trigonal Bi4P2Se3 (P-3m1) by GLLB-SC -> mean electron mass 0.14 electron masses
cubic Ba2LaAuO6 (Fm-3m) by HLE16 (remark: doubtful) -> mean electron mass 0.60 electron masses
CaMn3O(PO4)3 (P21/m) by r²SCAN+U -> mean electron mass 1.70 electron masses
RbNdO2 (R-3m) by r²SCAN -> mean electron mass 0.62 electron masses
monoclinic Mg2BeTe3 (Cc) by r²SCAN+D3(BJ)-ATM -> mean electron mass 0.37 electron masses
monoclinic C3H4CdIN3S (P2_1/c) by r²SCAN+rVV10 -> mean electron mass 3.80 electron masses
trigonal Rb3Ce(BO3)2 (P-3m1) by r²SCAN+U -> mean electron mass 0.57 electron masses
trigonal manganese antimonate (MnSb2O6) (P321) by r²SCAN+U -> mean electron mass 0.31 electron masses
rhombohedral In3Ga4P4As3 (R3m) by r²SCAN -> mean electron mass 0.07 electron masses
monoclinic Y3Sc2InN6 (P2/m) by r²SCAN -> mean electron mass 0.31 electron masses
C6H14Cl2N8Sn (P21/c) by r²SCAN+rVV10 -> mean electron mass 13.00 electron masses
cubic CaHg3F8 (Pm-3m) by r²SCAN -> mean electron mass 0.43 electron masses